Calculated properties

Within HSEsol+SOC, monoclinic ZnMgPd4Ca4 (C2/m) is found to have a volume of the unit cell of 432.0 Å³ and a number of formula units Z of 2. Within r2SCAN+rVV10, orthorhombic CaTl2NaBr5 (Cmc2_1) is found to have a cell volume of 1149 Å³, a number of atoms in the cell of 36 and a volume per atom of 31.91 Å³.